{"formula": "C₁₈H₄₆Cl₂N₂O₂Si₂", "sg": "P1̄, no. 2", "xc": "r²SCAN+rVV10", "ratio of bulk modulus to shear modulus": 2.16, "longitudinal sound velocity [km s⁻¹]": 4.04, "transverse speed of sound [km s⁻¹]": 2.16, "Debye sound velocity vD [km s⁻¹]": 2.41, "Debye temperature [K]": 350, "minimum lattice thermal conductivity [W/m·K]": 1.1}
{"formula": "Br4 Cu1 Pb1 Tl1", "sg": "P2₁/m, no. 11", "xc": "r²SCAN+rVV10", "first-neighbor distance r(Cu–Br) [angstrom]": 2.41, "first-neighbor distance r(Pb–Br) [angstrom]": 2.99, "first-neighbor distance r(Tl–Br) [angstrom]": 3.21}